cubic Co1 In1 Nb1 Ru1 in F-43m
functional: r2SCAN meta-GGA
bare conduction-electron plasma energy E_p: 2.69 eV
energy of the lowest-lying plasmon: 14.59 eV
opaque-surface solar absorptance α_sol: 47 %
visible light transmittance of a 10 nm film: 14 %
interband ε_2 averaged over 800–2500 nm: 21

hexagonal Li2 Sb1 in P-62c
functional: r2SCAN meta-GGA
bare conduction-electron plasma energy E_p: 2.85 eV
smallest principal value of unscreened ħω_p: 0.54 eV
energy of the lowest-lying plasmon: 13.29 eV
interband absorption onset energy: 0.42 eV
opaque-surface solar absorptance α_sol: 61 %

MgNiAs in Pnma
functional: r2SCAN meta-GGA
bare conduction-electron plasma energy E_p: 3.82 eV
smallest principal value of unscreened ħω_p: 2.39 eV
energy of the lowest-lying plasmon: 17.90 eV
opaque-surface solar absorptance α_sol: 52 %
visible light transmittance of a 10 nm film: 35 %
energy width ΔE of the hyperbolic window: 0.00 eV

monoclinic Cu1 Se1 Te2 Y4 in P2/m
functional: r2SCAN+rVV10
bare conduction-electron plasma energy E_p: 2.61 eV
smallest principal value of unscreened ħω_p: 2.21 eV
energy of the lowest-lying plasmon: 15.36 eV
opaque-surface solar absorptance α_sol: 58 %
visible light transmittance of a 10 nm film: 59 %
energy width ΔE of the hyperbolic window: 0.00 eV

NbRhP in P-62m
functional: r2SCAN meta-GGA
bare conduction-electron plasma energy E_p: 2.28 eV
smallest principal value of unscreened ħω_p: 2.15 eV
energy of the lowest-lying plasmon: 22.01 eV
opaque-surface solar absorptance α_sol: 45 %
visible light transmittance of a 10 nm film: 24 %
energy width ΔE of the hyperbolic window: 0.00 eV

tetragonal Au1 Ba1 Cu1 Sn2 in I-4m2
functional: r2SCAN meta-GGA
bare conduction-electron plasma energy E_p: 5.05 eV
smallest principal value of unscreened ħω_p: 4.90 eV
energy of the lowest-lying plasmon: 11.63 eV
opaque-surface solar absorptance α_sol: 45 %
visible light transmittance of a 10 nm film: 26 %
energy width ΔE of the hyperbolic window: 0.00 eV

monoclinic Pd2 Rh1 Te6 in C2/m
functional: r2SCAN+rVV10
bare conduction-electron plasma energy E_p: 2.79 eV
smallest principal value of unscreened ħω_p: 1.72 eV
energy of the lowest-lying plasmon: 17.61 eV
Q_LSP (−ε′/ε″) at 633 nm: 0.03
opaque-surface solar absorptance α_sol: 45 %
visible light transmittance of a 10 nm film: 24 %

FeCo2Zn in P4/mmm
functional: r2SCAN meta-GGA
bare conduction-electron plasma energy E_p: 5.85 eV
smallest principal value of unscreened ħω_p: 5.44 eV
energy of the lowest-lying plasmon: 15.42 eV
Q_LSP (−ε′/ε″) at 633 nm: 0.33
opaque-surface solar absorptance α_sol: 35 %
visible light transmittance of a 10 nm film: 23 %